{"formula": "Au3Ag7", "sg": "P-1", "case": "Pt at the Au position (next to 10 Ag and 2 Au), sublattice concentration 1/9", "xc": "PET-OMat-S (machine-learned potential)", "substitution energy [eV]": 0.14}
{"formula": "MgAu7Al2", "sg": "Fmmm", "case": "Zn at the Au position (11-fold site), sublattice concentration 1/21", "xc": "DFT (PBEsol)", "substitution energy [eV]": 0.35}
{"formula": "Mg2CuGaSe4", "sg": "I-42m", "case": "I at the Se position, sublattice concentration 1/20", "xc": "MACE-MPA-0+D3(BJ) (machine-learned potential)", "substitution energy [eV]": 0.60}
{"formula": "SrTcO3", "sg": "C2/m", "case": "In at the Tc position, sublattice concentration 1/6", "xc": "TM", "remark": "doubtful: it includes the strain energy of another functional's geometry", "substitution energy [eV]": 2.55}
{"formula": "CaCuF5", "sg": "C2/c", "case": "Na at the Ca position, sublattice concentration 1/4", "xc": "WC", "remark": "not the ground state; doubtful: it includes the strain energy of another functional's geometry", "substitution energy [eV]": 6.21}
{"formula": "HfSnS3Se", "sg": "P-1", "case": "N at the S position (site 1 of 3), sublattice concentration 1/12", "xc": "MACE-MPA-0+D3(BJ) (machine-learned potential)", "substitution energy [eV]": 2.54}
{"formula": "Al5BN3As3", "sg": "P3m1", "case": "Te at the As position (site 3 of 3), sublattice concentration 1/12", "xc": "r²SCAN+SOC", "substitution energy [eV]": 1.61}
{"formula": "wurtz-stannite Cu2HgSiS4", "case": "Hf at the Hg position, sublattice concentration 1/4", "xc": "HSE06 hybrid DFT", "substitution energy [eV]": -1.09}
{"formula": "CaIn6Sn", "sg": "P4/mmm", "case": "Cd substituting for In (site 1 of 2), 1 in 24", "xc": "r²SCAN+D3(BJ)", "substitution energy [eV]": 0.17}
{"formula": "cubic niobium-three-tin", "case": "In at the Sn position, sublattice concentration 1/8", "xc": "r2SCAN meta-GGA", "substitution energy [eV]": 0.77}
{"formula": "Ga4AlN2P3", "sg": "R3m", "case": "Ge at the Ga position (site 3 of 4), sublattice concentration 1/12", "xc": "r²SCAN+SOC", "remark": "doubtful: it includes the strain energy of another functional's geometry", "substitution energy [eV]": 1.61}
{"formula": "D022 niobium trialuminide", "case": "Sn at the Al position (site 2 of 2), sublattice concentration 1/27", "xc": "r2SCAN meta-GGA", "substitution energy [eV]": 1.17}
{"formula": "Y4GeBi2Te", "sg": "P2/m", "case": "I substituting for Te, 1 in 4", "xc": "HSE06 hybrid DFT", "substitution energy [eV]": 1.02}
{"formula": "TiCoNi2Al4", "sg": "P4/mmm", "case": "Mg at the Ti position, sublattice concentration 1/4", "xc": "r2SCAN meta-GGA", "substitution energy [eV]": 1.16}
{"formula": "magnesium boronitride", "sg": "P4/mmm", "case": "Pb at the B position, sublattice concentration 1/8", "xc": "r2SCAN meta-GGA", "substitution energy [eV]": 7.36}
{"formula": "titanium aluminium carbide 312", "sg": "P6_3/mmc", "case": "Sb at the Ti position (3-fold site), sublattice concentration 1/24", "xc": "optPBE-vdW", "remark": "doubtful: it includes the strain energy of another functional's geometry", "substitution energy [eV]": 4.65}
{"formula": "Ga4AlP2Sb3", "sg": "Cm", "case": "Se at the P position (next to 1 Al and 3 Ga), sublattice concentration 1/6", "xc": "rVV10", "remark": "doubtful: it includes the strain energy of another functional's geometry", "substitution energy [eV]": -0.03}
{"formula": "Ti5Hf2C2N5", "sg": "P-1", "case": "O substituting for N (next to 6 Ti), 1 in 10", "xc": "DFT (PBEsol)", "substitution energy [eV]": -1.60}
{"formula": "Ga2Al2As3Sb", "sg": "Cm", "case": "Te substituting for Sb (site 2 of 2), 1 in 6", "xc": "r²SCAN+D3(BJ)-ATM", "substitution energy [eV]": 0.54}
{"formula": "SrMg5In2", "sg": "Immm", "case": "Ge at the In position, sublattice concentration 1/6", "xc": "optB86b-vdW", "remark": "doubtful: it includes the strain energy of another functional's geometry", "substitution energy [eV]": -0.49}
{"formula": "SnSSe", "sg": "P6_3mc", "case": "In at the Sn position, sublattice concentration 1/8", "xc": "MACE-MPA-0+D3(BJ) (machine-learned potential)", "substitution energy [eV]": 0.23}
{"formula": "Sn4Si4C5Ge3", "sg": "P1", "case": "Al at the Si position (site 2 of 4), sublattice concentration 1/8", "xc": "r2SCAN meta-GGA", "remark": "doubtful", "substitution energy [eV]": -0.30}
{"formula": "Nb2TiSe6", "case": "Cl at the Se position (next to 1 Nb and 2 Ti) in a sheet, sublattice concentration 1/18", "xc": "HSE06 hybrid DFT", "remark": "doubtful: it includes the strain energy of another functional's geometry", "substitution energy [eV]": -1.63}
{"formula": "RhSi3As2", "sg": "P1", "case": "Fe at the Rh position (site 2 of 2), sublattice concentration 1/6", "xc": "PET-OMat-S (machine-learned potential)", "substitution energy [eV]": 1.20}
{"formula": "Cr23C6", "sg": "Fm-3m", "case": "W at the Cr position (12-fold site), sublattice concentration 1/23", "xc": "r2SCAN meta-GGA", "substitution energy [eV]": 0.75}
{"formula": "GaBPAs", "sg": "R3m", "case": "Zn substituting for Ga, under -1.2% of biaxial strain in the (0001) plane (on the ordered crystal's own axes), 1 in 7", "xc": "DFT (PBEsol)", "remark": "doubtful", "substitution energy [eV]": 0.43}
{"formula": "Ta2WMoSe8", "sg": "P-6m2", "case": "Sb at the Se position (site 2 of 4), sublattice concentration 1/32", "xc": "r²SCAN+D3(BJ)", "substitution energy [eV]": 2.25}
{"formula": "ZrMoSi4C6", "sg": "Pmm2", "case": "Sc at the Zr position, sublattice concentration 1/4", "xc": "r2SCAN meta-GGA", "substitution energy [eV]": -0.19}
{"formula": "Ti2WRu6Al3", "sg": "P-3m1", "case": "Hf at the Ti position, sublattice concentration 1/6", "xc": "TPSS", "remark": "doubtful: it includes the strain energy of another functional's geometry", "substitution energy [eV]": 0.17}
{"formula": "dicalcium stannate", "sg": "Pbam", "case": "Sc at the Sn position, sublattice concentration 1/4", "xc": "HSE06 hybrid DFT", "remark": "doubtful: it includes the strain energy of another functional's geometry", "substitution energy [eV]": -2.12}
{"formula": "SnGe3SeTe3", "sg": "Pm", "case": "Cu at the Sn position, sublattice concentration 1/4", "xc": "HSE06 hybrid DFT", "remark": "doubtful: it includes the strain energy of another functional's geometry", "substitution energy [eV]": 0.34}
{"formula": "Mo3Ni2N", "sg": "P4132", "case": "C substituting for N, 1 in 4", "xc": "r2SCAN meta-GGA", "substitution energy [eV]": 1.13}